Calculated properties

According to HSE06+D3, AlAgPo2 [I-42d, #122] has an E_f of -0.12 eV per atom.
At the r2SCAN+U level, Na4CuO3 [Immm] shows a compression modulus of 49 GPa.
At the DFT-PBEsol level, Ni6Zn2C [Fm-3m] shows a cell volume per atom of 10.4 Å3/atom.
At the DFT-PBEsol level, CuCsCl2 [P4/nmm, #129] (remark: without LO-TO splitting) shows a highest Γ-point phonon frequency of 251 cm⁻¹.
At the DFT (r2SCAN) level, Fe5VHf2B2 [P4/mbm, #127] shows a K of 245 GPa.
At the hybrid DFT (HSE06) level, Pb2PtCaO6 [Cmmm, #65] shows a wavenumber of the lowest-lying optical phonon at the Brillouin zone centre (negative if imaginary) of 76.61 cm⁻¹.
According to DFT (r2SCAN), In2Cu2La [C2/m, #12] has a calculated energy gap of 0.00 eV.
According to DFT (r2SCAN), Ti5C4H [C2/m] has a compression modulus of 219 GPa.